DFT results

Calculations on AlNi6S2 [I4mm, tetragonal] with r²SCAN yield a mass density of 6.713 g/cm³, a mean nearest-neighbour (NN) spacing of 2.255 Å, a cell parameter a of 3.502 Å, a unit cell dimension c of 17.89 Å and a mean first-shell distance at the S site of 2.304 Å. Calculations on antiperovskite Cu3NPd with r²SCAN yield a mass density of 9.02 g/cm³, a formation energy ΔEcp relative to the most competing phases of 144 meV per atom and a density of states at the Fermi energy of 0.06 per eV per atom.